Calculated properties

hexagonal Nb4AlC3(0001)/hexagonal GdInO3(11-20) interface; r2SCAN+rVV10 (remark: this method failed a lab check: work of separation); work of separation 2.53 J m⁻²
Cu1 La2 N3 [#71]; GGA-PBEsol (remark: without LO-TO splitting); highest Γ-point phonon frequency 528 1/cm
Ba1 Cs1 Nb1 S4 [#11]; r2SCAN+rVV10; energy above hull (E_hull) 23 meV per atom; cohesive energy 4.86 eV atom⁻¹; density 3.63 g/cm³
chalcopyrite silver gallium telluride; strained cells' levels (r2SCAN, without spin-orbit coupling); conduction-band deformation potential 6.5 eV
Al3 As1 N1 P1 [#44], at 5 gigapascals; BLYP; average volume per atom 17.5 Å^3/atom
Y1 Zr1 [#63]; r²SCAN; average Bader volume of Y 21.1 Å^3; average Bader volume of Zr 34.7 Å^3
Fe4 Ge1 O8 [#12]; r2SCAN+U; electron occupation of the 2p subshell per oxygen atom 5.1; band center ε_2p − E_VBM of occupied O states -2.87 eV
chalcopyrite BeGeN2, temperature: 300; Boltzmann equation in the hybrid HSE06; directionally averaged HSE06 κ_L at 300 K 82.1 W m-1 K-1; lowest principal lattice thermal conductivity (LTC) at 300 K from an HSE06 phonon BTE calculation 77.32 W m-1 K-1; highest-to-lowest directional ratio of lattice thermal conductivity κ_l at 300 K obtained by solving the BTE with HSE06 1.19; average phonon linewidth as a percentage of frequency at 300 K from a BTE calculation at the HSE06 level 0.22 %; coherence fraction κ_C/κ_L at 300 K (HSE06, BTE) 0.36 %
Bi2 Br7 Rb1 [#2]; HSE; calculated band-gap energy 3.70 eV
Al2 H4 O9 Si2 [#9]; r2SCAN+rVV10 shifted to the HSE06 gap; principal refractive index at 589 nm (3° from a) 1.55; n (E ∥ b, λ = 589 nm) 1.55; n (λ = 589 nm, E nearly ⊥ ab) 1.58 [lab value: refractive index 1.56 (dickite, at 589 nm, anisotropic crystal)]
C3 Ta2 Zr2 [#12], Ar_{i} defect; r²SCAN; binding energy for single-Ar insertion -8.05 eV; relaxation volume of one Ar interstitial 18.0 Å^3; Δμ_tot of the cell upon incorporation of a single Ar atom 0.00 μ_B
At1 Fr2 O6 Rb3 [#12]; r2SCAN shifted to the HSE06 gap; n(0) 1.84; optical dielectric constant 3.38; index of refraction at 589 nm 1.90; birefringence in the long-wavelength limit 0.031; birefringence at 589 nm 0.049; lowest photon energy with direct absorption coefficient α_dir ≥ 1 μm⁻¹ 2.96 eV